- TiBC in P6$_{3}$/mmc: PBEsol+DMFT Sommerfeld coefficient γ 4.488 mJ/(mol K²)
- Hf$_{3}$Zr$_{3}$PdSb$_{2}$ in P$\bar{6}$2m: PBEsol+DMFT Sommerfeld coefficient γ 13.671 mJ/(mol K²)
- Zr$_{3}$TiFe$_{2}$Al$_{6}$ in R3m: PBEsol+DMFT Sommerfeld coefficient γ 59.32 mJ/(mol K²)
- Ta$_{4}$Nb$_{2}$Al$_{7}$ in R3m: PBEsol+DMFT Sommerfeld coefficient γ 22.32 mJ/(mol K²)
- CoNiInBi in Pmn2$_{1}$: PBEsol+DMFT Sommerfeld coefficient γ 8.660 mJ/(mol K²)
- Zr2MoAg in P4/mmm: PBEsol+DMFT Sommerfeld coefficient γ 8.980 mJ/(mol K²)
- HfV$_{2}$N$_{2}$ in Immm, at the lattice parameters of HfTi$_{2}$N$_{2}$: PBEsol+DMFT Sommerfeld coefficient γ 12.655 mJ/(mol K²)
- MnCu$_{4}$Al$_{5}$ in P4/mmm: PBEsol+DMFT Sommerfeld coefficient γ 27.73 mJ/(mol K²)
- Mn$_{5}$Pd in P$\bar{3}$m1: PBEsol+DMFT Sommerfeld coefficient γ 33.258 mJ/(mol K²)
- Pd$_{4}$Cu$_{3}$ in R3: PBEsol+DMFT Sommerfeld coefficient γ 6.727 mJ/(mol K²)
- HfTiGa4Al6 in I-42m: PBEsol+DMFT Sommerfeld coefficient γ 11.04 mJ/(mol K²)
- Ru4Al3Ge in P4/mmm, on the lattice of Fe4Al3Ge: PBEsol+DMFT Sommerfeld coefficient γ 11.440 mJ/(mol K²)
- Hf$_{3}$Fe in Cmcm, (001)-plane biaxial strain: +2%: PBEsol+DMFT Sommerfeld coefficient γ 11.240 mJ/(mol K²)
- TiIr$_{2}$Ni in I$\bar{4}$m2: PBEsol+DMFT Sommerfeld coefficient γ 11.460 mJ/(mol K²)
- Ta$_{5}$Nb$_{3}$ in Im$\bar{3}$m: PBEsol+DMFT Sommerfeld coefficient γ 26.264 mJ/(mol K²)
- TiCrB4 in P6/mmm, on the lattice of MnCrB4: PBEsol+DMFT Sommerfeld coefficient γ 9.816 mJ/(mol K²)